DFT results

At the HSE06+SOC level, the GaAs/Al0.0625Ga0.9375As0.6875P0.3125 interface, pseudomorphic on GaAs(001) shows an electron barrier from the first layer into the second of 0.190 eV, a hole barrier from the first layer into the second of 0.122 eV, a calculated first layer's gap of 1.304 eV and a calculated second layer's gap of 1.616 eV.
At the a dielectric-dependent hybrid+SOC level, the KTaO3/YScO3 interface, pseudomorphic on SrTiO3(001) (remark: this method failed a lab check: barrier for electrons) shows an electron barrier from the first layer into the second of 3.102 eV.
At the HSE06+SOC level, AlAs0.3125Sb0.6875/In0.125Ga0.875As0.625Sb0.375 on InP(001) shows an electron barrier from the first layer into the second of -0.536 eV, a hole barrier from the first layer into the second of -0.192 eV, a calculated first layer's gap of 1.324 eV and a calculated second layer's gap of 0.596 eV.
According to HSE06+SOC, the In0.5Al0.125Ga0.375As/InP interface, pseudomorphic on InP(001) has an electron barrier from the first layer into the second of 0.183 eV, a hole barrier from the first layer into the second of 0.377 eV, a calculated first layer's gap of 0.825 eV and a calculated second layer's gap of 1.384 eV.
According to HSE06+SOC, the ZnxMg1−xS (x = 0.3125)/Ge interface, pseudomorphic on GaAs(110) (remark: this method failed a lab check: barrier for electrons) has an electron barrier from the first layer into the second of -0.319 eV.
According to HSE06+SOC, the In0.125Ga0.875As0.125Sb0.875/InxAl1−xSb (x = 0.3125) interface, pseudomorphic on GaSb(001) has an electron barrier from the first layer into the second of 0.660 eV, a hole barrier from the first layer into the second of 0.156 eV, a calculated first layer's gap of 0.404 eV and a calculated second layer's gap of 1.22 eV.
According to HSE06+SOC, the HgxCd1−xS (x = 0.4375)/CdS1−xTex (x = 0.25) interface, pseudomorphic on InP(001) has an electron barrier from the first layer into the second of 0.536 eV, a hole barrier from the first layer into the second of -0.451 eV, a calculated first layer's gap of 1.27 eV and a calculated second layer's gap of 1.35 eV.
At the HSE06+SOC level, the AlxGa1−xSb (x = 0.5625)/GaAs1−xSbx (x = 0.9375) interface, pseudomorphic on GaAs0.0625Sb0.9375(001) shows an electron barrier from the first layer into the second of -0.457 eV, a hole barrier from the first layer into the second of -0.202 eV, a calculated first layer's gap of 1.22 eV and a calculated second layer's gap of 0.561 eV.
According to HSE06+SOC, the AlxGa1−xAs (x = 0.375)/AlxGa1−xAs (x = 0.6875) interface, pseudomorphic on GaAs(001) has an electron barrier from the first layer into the second of -0.040 eV, a hole barrier from the first layer into the second of 0.182 eV, a calculated first layer's gap of 1.812 eV and a calculated second layer's gap of 1.954 eV.
According to HSE06+SOC, the ZnSe1−xTex (x = 0.3125)/ZnxMg1−xS (x = 0.1875) interface, pseudomorphic on GaAs(001) has an electron barrier from the first layer into the second of 0.341 eV, a hole barrier from the first layer into the second of 1.984 eV, a calculated first layer's gap of 1.835 eV and a calculated second layer's gap of 4.159 eV.
According to HSE06+SOC, the In0.625Ga0.375As0.8125P0.1875/InAs1−xPx (x = 0.625) interface, pseudomorphic on InP(110) has an electron barrier from the first layer into the second of 0.137 eV, a hole barrier from the first layer into the second of 0.106 eV, a calculated first layer's gap of 0.733 eV and a calculated second layer's gap of 0.977 eV.
At the HSE06+SOC level, the AlAs1−xPx (x = 0.4375)/GaP interface, pseudomorphic on GaP(001) shows an electron barrier from the first layer into the second of 0.564 eV, a hole barrier from the first layer into the second of -0.151 eV, a calculated first layer's gap of 1.806 eV and a calculated second layer's gap of 2.218 eV.